First-principles data

1. tungsten trisulfide (space group Pm-3m, cubic): GFN1-xTB (tight binding) unit-cell volume 101.8 Å³, number of atoms in the cell 4, volume per atom 25.45 Å³
2. CaIn (space group Pm-3m): LDA unit cell volume (Z = 1) 52.09 Å³
3. AlB3N4 (space group Imm2, orthorhombic): GFN1-xTB (tight binding) (remark: doubtful: it relaxed to a cell whose proportions differ from the given one's by over 8%) volume of the conventional unit cell 184.8 Å³, number of formula units Z 2
4. MgCd5Pt4Au2 (space group I4/mmm, tetragonal): r2SCAN volume of the conventional unit cell 416.3 Å³, number of formula units Z 2
5. MgTiIrRh (space group F-43m, cubic): SevenNet-l3i5 (machine-learned potential) cell volume (16 atoms) 239.1 Å³
6. Mg2La2CuAgP4 (space group Cm, monoclinic): r2SCAN cell volume V 427.5 Å³, number of atoms in the cell 20, volume per atom 21.38 Å³
7. CaPtAl6 (space group P4/mmm, tetragonal): r2SCAN unit cell volume 154.9 Å³, number of formula units Z 1
8. AgBr2Cl (space group Cm, monoclinic): r2SCAN+rVV10 unit cell volume 211.4 Å³, number of atoms in the cell 8